[r2SCAN with spin–orbit coupling] BaCdGe (P63/mmc) (remark: The undoped crystal's own electrons and holes change the coefficient by 10 μV/K or more up to 10²⁰ per cm³ at 300 K, up to 10²⁰ at 600 K and up to 10²⁰ at 900 K, and the second set's often at heavier doping and lower temperature too. Those values, of which some even have their sign reversed, hang on the overlap, and on giving electrons and holes the same relaxation time. r2SCAN can close a real gap. HSE06 gives these bands no gap): undoped Seebeck coefficient (300 K) = -8 μV/K, undoped Seebeck coefficient (600 K) = -4 μV/K
[r²SCAN] TbAgPb (No. 186): absorption of a small sphere in water (400 to 700 nm) = 12 μm²/μm³, absorption of a small sphere in water (700 to 1350 nm) = 2.8 μm²/μm³
[r²SCAN] Sc4MgPdCu2 (No. 166): width of hyperbolic range = 0.00 eV, mean interband ε2 from 800 to 2500 nm = 30
[r²SCAN] Ba3SrNb2O9 (No. 176): quadrupole coupling size (Nb) = 46.0 MHz, highest NQR line (Nb) = 7.66 MHz